Calculations on CuSe2O6 [#9] with r²SCAN+U+rVV10 (remark: the magnetic order is undecided) yield a total spin moment per formula unit of 1.00 μB.

Calculations on Sr3CaAg [#8] with DFT-r2SCAN yield a total magnetic moment of 0.2 μB/formula unit.

With B3LYP, we obtain for stannite-type copper cobalt tin sulphide (remark: in its own antiferromagnetic order) a total magnetic moment of 0.00 μB per formula unit.

With DFT-r2SCAN, we obtain for rubidium tellurite [#147] a total spin moment of 0.00 μB per formula unit.

With r²SCAN+rVV10, we obtain for Zn5SeS4 [#160] a net moment per formula unit of 0.00 μB.

With DFT-r2SCAN, we obtain for V11Al5 [#221] a total magnetic moment of 0.00 μB per formula unit.

Calculations on BiMoO4 [#33] with r²SCAN+U yield a net magnetic moment of 0.00 μB per formula unit.

With rev-vdW-DF2, we obtain for HfZrMoSe6 [#149] (remark: another spin order may be lower) a magnetic moment of 1.23 μB per formula unit.

With r²SCAN+rVV10, we obtain for orthorhombic strontium digermanide a total magnetic moment of 0.00 μB per formula unit.

With r²SCAN+rVV10, we obtain for Li2InBi [Fm-3m] a total spin moment of 0.00 μB per formula unit.

Calculations on corrosive sublimate [#62] with r²SCAN+D4 yield a net moment per formula unit of 0.00 μB.

With DFT-PBE, we obtain for Y2MnTe4 [#227] a total magnetic moment of 0.00 μB per formula unit.